Simulation summary

[PET-OMat-S (machine-learned potential)] Pt-Ni-Pb compound Pt3Ni3Pb2 (space group P-4m2, no. 115): unit-cell volume = 126.7 Å³, number of formula units Z = 1
[r²SCAN] Ba16MoGe16Si15 (space group R3, no. 146): unit-cell volume (hexagonal axes) = 3864 Å³, number of atoms in the cell = 144
[PET-MAD-S 1.6 (machine-learned potential)] HfTi3V6Mo4 (space group Cm): unit-cell volume = 428.8 Å³, number of formula units Z = 2, volume per atom = 15.31 Å³
[r²SCAN] Tb2Ni2Zn (space group Immm): unit-cell volume (10 atoms) = 181.6 Å³